r2SCAN+rVV10 gives Ba3GeO (space group Pnma) a unit-cell volume of 610.4 Å³ and a number of atoms in the cell of 20.

LDA predicts that Co4 Cu2 Ni1 Pt1 (space group #10) has a unit-cell volume of 88.03 Å³ and a number of atoms in the cell of 8.